Simulation summary

AuCu14As in Amm2, orthorhombic by r²SCAN -> zz component of the As electric-field-gradient tensor in its principal axis system 6.60 ×10²¹ V/m², η of the EFG at As 0.28, magnitude of CQ(As) 49.6 MHz, highest nuclear quadrupole resonance frequency of arsenic 25.1 MHz